{"compound": "CuBa2F6", "space_group": "Cmce", "system": "(311) surface, top layer F, then 2 F", "method": "r2SCAN meta-GGA", "sphere-integrated magnetisation of the outermost copper atoms [μ_B]": 0.76}
{"compound": "Y3MnB7", "space_group": "Cmcm", "system": "(100) surface, ending in Y3MnB7 over Y3MnB7", "method": "r2SCAN meta-GGA", "sphere-integrated magnetisation of the outermost manganese atoms [μ_B]": 3.00}
{"compound": "Ta2MnCa2O8", "space_group": "C2/c", "system": "(100) surface, top layer a half layer of Mn, then O", "method": "r2SCAN+U", "sphere-integrated magnetisation of the outermost manganese atoms [μ_B]": 3.90}
{"compound": "ZrCo4Zn", "space_group": "F-43m", "system": "(110) surface, ending in half a plane of Co over ZrCo2Zn", "method": "r2SCAN meta-GGA", "sphere-integrated magnetisation of the outermost cobalt atoms [μ_B]": 1.90, "sphere-integrated magnetisation of the outermost zirconium atoms [μ_B]": 0.35}